Simulation summary

Formula, Space group, Case, Method, Remark, Result
SrTeSe2, Pm, self-trapped hole (STH), r2SCAN+rVV10, no self-trapped carrier was found, trapping energy 0.00 eV
HfS3, Cmcm, self-trapped electron, r2SCAN+rVV10, no self-trapped carrier was found, trapping energy 0.00 eV
Ba3SiO5, I4/mcm, self-trapped electron, r²SCAN, -, trapping energy 0.28 eV; Ec − Et 1.00 eV; strain energy of the distorted lattice 0.72 eV
RhSF, P3m1, excess electron self-trapped as a small polaron, r2SCAN+rVV10, no self-trapped carrier was found, trapping energy 0.00 eV
CaCN2, R-3m, excess electron self-trapped as a small polaron, r²SCAN, -, trapping energy 0.50 eV; Ec − Et 2.81 eV; strain energy of the distorted lattice 2.31 eV; hopping activation energy Ea 0.50 eV
Tl3BS3, P21/m, self-trapped hole (STH), r²SCAN, no self-trapped carrier was found, trapping energy 0.00 eV
sanmartinite (ZnWO4), -, self-trapped hole (STH), r²SCAN, -, trapping energy 0.41 eV; level position above the VBM 1.52 eV; strain energy of the distorted lattice 1.11 eV
beta-SnSe, Cmcm, self-trapped hole (STH), r2SCAN+rVV10, "By its imaginary polar vibration the perfect crystal would distort at 0 K, and these numbers are for the undistorted form; no self-trapped carrier was found", trapping energy 0.00 eV